Simulation summary

Tl<sub>4</sub>HgTe<sub>2</sub>Se (#45) / r²SCAN+rVV10 / net moment: 0.00 μB/formula unit
TiW<sub>2</sub>O<sub>6</sub> (#136) / r2SCAN / net moment: 0.00 μB/formula unit
NH4Sn2I5 (P31m) / r2SCAN / net moment: 0.00 μB/formula unit
Ca<sub>2</sub>Pd<sub>6</sub>Zn<sub>11</sub> (#166) / r2SCAN / net moment: 0.00 μB/formula unit